compound; space group; functional; remark; result
GeSi3; Pmmn; PET-OMat-S (machine-learned potential); -; "cell volume (8 atoms) 169.0 Å³; volume per atom 21.13 Å³"
Ag5Sn; P2/m; SCAN+rVV10; -; cell volume (Z = 1) 107.1 Å³
cobalt hafnium selenide (CoHf2Se6); C2/m; r2SCAN+rVV10; -; cell volume (126 atoms) 2778 Å³
B4C4CuLi3; P2/m; PBEsol; -; cell volume (12 atoms) 92.67 Å³
zirconium molybdenum sulfide (ZrMoS4); P-6m2; r2SCAN+rVV10; -; cell volume (Z = 1) 121.2 Å³
GeMgO2; Cmc2_1; MACE-MPA-0 (machine-learned potential); doubtful: it relaxed to a cell whose proportions differ from the given one's by over 8%; "cell volume 210.0 Å³; number of formula units Z 4"
lead mercury tin selenide (Pb2HgSn3Se6); C2/m; PBEsol; -; cell volume (24 atoms) 637.8 Å³
calcium lanthanum gallium silicide (CaLaGaSi); Amm2; r2SCAN; -; "cell volume 208.1 Å³; number of atoms in the cell 8; volume per atom 26.01 Å³"
hafnium niobium oxide (HfNbO4); Pc; PBE; -; "cell volume 136.1 Å³; number of formula units Z 2; volume per atom 11.34 Å³"
GeIr4Si3Zr4; Pm; MACE-MPA-0 (machine-learned potential); -; "cell volume (12 atoms) 198.6 Å³; volume per atom 16.55 Å³"
AsBrMo; R3m; r2SCAN+rVV10; -; "cell volume (hexagonal axes) 186.2 Å³; number of formula units Z 3"
ferroelectric LiO3Ta; -; PET-OMat-S+D3(BJ) (machine-learned potential); -; "cell volume (hexagonal axes) 316.4 Å³; number of formula units Z 6"
ClNNaTi; R3m; PET-OMat-S (machine-learned potential); -; "cell volume (hexagonal axes) 183.0 Å³; number of formula units Z 3; volume per atom 15.25 Å³"
magnesium bismuth nitride (Mg2BiN); R-3m; HSE12+SOC; -; cell volume (hexagonal axes, Z = 3) 209.1 Å³
BaAg4Cd; P-6m2; r2SCAN; -; "cell volume 140.6 Å³; number of formula units Z 1"
AmI3; P63/m; PBEsol; -; "cell volume (Z = 2) 289.1 Å³; volume per atom 36.13 Å³"
orthorhombic AgCNS; -; PBEsol; -; cell volume (Z = 4) 313.2 Å³
Ge2BiSbTeSe4; Cm; PBE; -; "cell volume 534.4 Å³; number of formula units Z 2; volume per atom 29.69 Å³"
Ge8Se24Si3Zr; C2; r2SCAN+rVV10; -; "cell volume 1948 Å³; number of formula units Z 2"
BIn4P5; Cm; r2SCAN; -; "cell volume 447.5 Å³; number of formula units Z 2; volume per atom 22.38 Å³"
Br2CNb2; R-3m; r2SCAN+rVV10; -; cell volume (hexagonal axes, 15 atoms) 280.8 Å³
aluminum gallium nitride (Al3GaN4); Pm-3m; PBEsol; -; "cell volume 68.66 Å³; number of formula units Z 1"
Ca10N4S3Se; P1; HSE12s+SOC; -; "cell volume 376.0 Å³; number of atoms in the cell 18; volume per atom 20.89 Å³"
lanthanum ruthenium phosphide (La2RuP); Amm2; BEEF-vdW; -; "cell volume 193.7 Å³; number of atoms in the cell 8"
barite-type O4PbS; -; r2SCAN; -; "cell volume (24 atoms) 319.9 Å³; volume per atom 13.33 Å³"
GeO4Sn; I4_1md; MACE-MPA-0+D3(BJ) (machine-learned potential); -; cell volume (24 atoms) 263.5 Å³
AuBaLaS2Se; Cmcm; r2SCAN+rVV10; -; "cell volume 645.4 Å³; number of formula units Z 4"
BaO4PTl; Pnma; HSEsol; -; "cell volume 440.2 Å³; number of atoms in the cell 28"
LiBi2; P4/mmm; r2SCAN+rVV10; -; "cell volume 80.46 Å³; number of formula units Z 1; volume per atom 26.82 Å³"
Se5Sn3Te; R3; rVV10; -; "cell volume (hexagonal axes) 755.3 Å³; number of formula units Z 3"
As3B4P; Cm; PBEsol; -; "cell volume 209.2 Å³; number of atoms in the cell 16; volume per atom 13.08 Å³"
ZrMn6GaPb5 intermetallic; P-6m2; HSE06; not the ground state; "cell volume 278.7 Å³; number of atoms in the cell 13"